Compound & Symmetry & Functional & Unit cell volume (52 atoms) [Å³] \\
\hline
monoclinic Ti$_{5}$WOsB$_{6}$ & C2/m & r2SCAN meta-GGA & 551.2 \\